r2SCAN run on rhombohedral CrV3Ti2 (space group R-3m, #166) finished: cell volume (hexagonal axes) = 259.2 Å³, number of formula units Z = 3
PET-OMAD-S (machine-learned potential) run on tetragonal AlGa3As4 (space group P-4m2, #115) finished: cell volume V = 182.2 Å³, number of formula units Z = 1
vdW-DF-cx run on tetragonal Rb4Pd2O9As2 (space group P42/m, #84) finished: unit-cell volume = 608.6 Å³, number of formula units Z = 2
PBEsol run on wurtzite InP (space group P63mc) finished: conventional cell volume = 101.0 Å³, number of formula units Z = 2
r2SCAN run on tetragonal Al4Co2Mn (space group I4/mmm, #139) finished: volume of the conventional unit cell (14 atoms) = 176.8 Å³
r2SCAN run on Li2GeTeO6 (space group R3) finished: unit cell volume (hexagonal axes, 30 atoms) = 311.4 Å³
WC run on trigonal LiNaS2 (space group P3m1, #156) finished: unit-cell volume = 154.3 Å³, number of atoms in the cell = 8
r2SCAN run on rhombohedral Al2TlKO4 (space group R3, #146) finished: volume of the conventional unit cell (hexagonal axes) = 352.6 Å³, number of atoms in the cell = 24, volume per atom = 14.69 Å³
r2SCAN run on orthorhombic TaGdO3 (space group Ima2, #46) finished: volume of the conventional unit cell = 518.0 Å³, number of atoms in the cell = 40
r2SCAN run on monoclinic GaNbZrGe3 (space group C2, #5) finished: unit cell volume (Z = 2) = 205.8 Å³, volume per atom = 17.15 Å³
PET-OMat-S (machine-learned potential) run on half-Heusler BiCoZr finished: volume of the conventional unit cell = 241.8 Å³, number of formula units Z = 4
r2SCAN run on tetragonal AgRhSr2C (space group P4/mmm, #123) finished: cell volume = 117.0 Å³, number of atoms in the cell = 5
r2SCAN run on monoclinic PdAgSe4 (space group P2/m, #10) finished: cell volume (Z = 1) = 133.5 Å³
MACE-MPA-0+D3(BJ) (machine-learned potential) run on orthorhombic VInO4 (space group Cmmm, #65) finished: cell volume = 138.4 Å³, number of formula units Z = 2
r2SCAN run on monoclinic Ir2KO4 (space group P21/m, #11) finished: unit-cell volume = 209.2 Å³, number of formula units Z = 2
r²SCAN+SOC run on Cd4SnTe5 (space group I4/mmm) finished: volume of the conventional unit cell = 577.1 Å³, number of formula units Z = 2
RPBE run on wurtzite ZnSe (space group P63mc) finished: cell volume (Z = 2) = 97.64 Å³
r2SCAN run on orthorhombic Pd2CoTe2 (space group Ibam, #72) finished: unit cell volume (20 atoms) = 367.0 Å³
LDA run on B1 InN finished: cell volume = 100.0 Å³, number of formula units Z = 4
r2SCAN run on monoclinic Ba2Ge2AsP3 (space group C2, #5) finished: unit cell volume = 425.4 Å³, number of formula units Z = 2, volume per atom = 26.59 Å³
MACE-MPA-0 (machine-learned potential) run on tetragonal GeTe3 (space group P4/mmm, #123) finished: cell volume = 120.4 Å³, number of formula units Z = 1
PBEsol run on cubic Ge3As4 (space group I-43d, #220) finished: volume of the unit cell = 618.7 Å³, number of atoms in the cell = 28
LDA run on monoclinic CuCoTi2 (space group P21/m, #11) finished: unit cell volume (8 atoms) = 103.9 Å³
r²SCAN+rVV10 run on trigonal CrTa2Ba3O9 (space group P-3m1, #164) finished: volume of the conventional unit cell = 197.4 Å³, number of atoms in the cell = 15
r2SCAN run on TaPd7 (space group I4/mmm) finished: volume of the conventional unit cell (16 atoms) = 242.6 Å³
PET-MAD-S 1.6 (machine-learned potential) run on orthorhombic GaIn3P3Sb (space group Pmm2, #25) finished: cell volume V (8 atoms) = 209.4 Å³, volume per atom = 26.17 Å³
PBE+D3(BJ) run on monoclinic VMo2WSO7 (space group Cm, #8) finished: conventional cell volume (24 atoms) = 292.4 Å³
MACE-MPA-0 (machine-learned potential) run on orthorhombic SnPbCsCl5 (space group Fmmm, #69) finished: unit-cell volume (Z = 8) = 2138 Å³
PBE run on cubic CoAsS (space group P213, #198) finished: conventional cell volume = 173.8 Å³, number of atoms in the cell = 12
PBE run on Zn2NBr (space group Pnma) finished: unit cell volume (Z = 4) = 299.7 Å³
PET-OMAD-S (machine-learned potential) run on monoclinic ZnHg2Te3 (space group Cc, #9) finished: unit cell volume (Z = 4) = 773.1 Å³, volume per atom = 32.21 Å³
r2SCAN run on monoclinic HfSc5C4 (space group C2/m, #12) finished: conventional cell volume = 310.8 Å³, number of formula units Z = 2, volume per atom = 15.54 Å³